First-principles data

| crystal | space group | system | method | remark | result | experiment |
|---|---|---|---|---|---|---|
| AgMgF6 | P-1 | - | r²SCAN and HSE06 | - | frequency of the highest polar LO mode 640 cm-1 | - |
| CdI2-type magnesium diiodide | - | - | r²SCAN+rVV10 | - | heat of formation -1.22 eV/atom | formation enthalpy = -367 kJ/mol (CdI2 type) |
| CdMg₂S₂Se | R3m | at 2 GPa | HSE | - | lowest zone-center optical phonon frequency (negative if imaginary) 44.51 cm-1 | - |
| Zn(0001)/ML MoSi₂N₄ | - | - | r²SCAN+rVV10 | - | ideal work of separation (unrelaxed) 0.362 J/m²; sheet-to-surface distance 3.407 Å; contact work function 4.187 eV; vacuum level change (sheet-covered minus bare surface) -0.353 eV | - |
| ErPdSn | P-62m | - | r²SCAN | - | ε_1 at 633 nm -2.2; imaginary part of the dielectric constant at a wavelength of 633 nm 18 | - |
| L12 Ni3Sn | Pm-3m | (111) surface, ending in Ni3Sn over Ni3Sn | r²SCAN | - | vacuum work function 4.74 eV | - |
| Sr₃TiO₅ | I4/mcm | - | r²SCAN shifted to the HSE06 gap | - | ordinary refractive index at 589 nm 1.91; n_c(589 nm) 1.95 | - |
| PdCoO₂(011̄5)/MgCN₂(112̄0) | - | - | r²SCAN+rVV10 | - | minimum interfacial distance 2.07 Å; interface dipole 0.66 eV | - |
| Li₂NpZr₂S₆ | C2/m | - | HSE | - | calculated energy gap 0.00 eV | - |
| Mg4SnBi | C2/c | - | r²SCAN | - | number of 6p electrons per bismuth atom in filled states 4.7; DOS-weighted average of E − E_F over occupied Bi 6p states -3.15 eV | - |
| CaMgSnCl6 | P-31c | - | r²SCAN+rVV10 | - | heat of formation -2.05 eV/atom | - |
| NaUBr₆ | C2 | - | HSE | - | calculated energy gap 2.84 eV | - |
| Ca₂RhPd | P4/mmm | - | r²SCAN | - | imaginary dielectric function ε_2 (interband only) at 3 eV 5.1; imaginary dielectric function ε_2 (interband only) at 5 eV 4.7 | - |
| Sr₂TaNbN₂O₄ | P4cc | - | HSE | - | volume 13.3 Å³/atom | - |
| CuInO(AsO₄) | Pnnm | - | r²SCAN+rVV10 | - | net magnetization 0.00 μB per atom | - |
| SrLa2Zn3Ag3 | P-62m | - | WC | - | DOS near E_F (about ±0.2 eV) 0.770 states/eV per atom | - |
| TiHf₄NbC₆ | P3m1 | O_C center (site 1 of 6), 1 out of 24 | HSE | doubtful: it includes the strain energy of another functional's geometry | substitutional energy -4.17 eV | - |
| CuBSeS | Cc | Si_B center | r²SCAN with HSE06 band edges | - | zero-phonon line energy E_ZPL for capture of a hole by the defect with charge -1 1.76 eV; Franck–Condon shift for hole capture at charge -1 0.41 eV; average vibrational quantum for hole capture by a center of charge -1 25 meV; lower limit of the Huang-Rhys parameter for hole capture at q = -1 16.4; classical nonradiative hole-trapping barrier (defect charge -1 before capture) 1.13 eV; emission peak energy for radiative hole capture in charge state -1 1.36 eV | - |
| CaMnSe₂ | R3̄m | temp. 600 K | r²SCAN | - | median phonon MFP for thermal transport 3.0 nm; median heat-carrier speed 2.2 km s⁻¹; median lifetime of heat-carrying phonons 1.4 ps | - |
| KPd₂S₃ | R3̄m | - | r²SCAN | - | heat of formation -0.72 eV/atom | - |
| CrFe2Pt | P4/mmm | - | r²SCAN | - | elastic stiffness C11 279 GPa; elastic stiffness C12 166 GPa; elastic stiffness C13 105 GPa; elastic stiffness C33 282 GPa; elastic stiffness C44 126 GPa; elastic stiffness C66 173 GPa | - |
| Cs₂KScF₆ | Fm3̄m | - | r²SCAN | - | modulus of rigidity 19.0 GPa; Young modulus 48.9 GPa; negative ratio of transverse to axial strain 0.29; density 3.99 g/cm3; hydrostatic bulk modulus 38.0 GPa; Ranganathan–Ostoja-Starzewski anisotropy index 0.65 | - |
| MgZrHg₂ | P4/mmm | - | r²SCAN | - | imaginary dielectric function ε_2 (interband only) at 3 eV 21; imaginary dielectric function ε_2 (interband only) at 5 eV 3.9 | - |
| MnB₂S₄O₁₆ | P2₁/c | - | r²SCAN+U | - | root mean square displacement (RMSD) of Mn along the crystallographic a axis at 298 K 0.113 Å; √⟨u_b²⟩ of Mn at 298 K 0.106 Å; rms displacement of Mn along c at 298 K 0.100 Å; root mean square displacement (RMSD) of B along the crystallographic a axis at 298 K 0.108 Å; √⟨u_b²⟩ of B at 298 K 0.098 Å; rms displacement of B along c at 298 K 0.120 Å | - |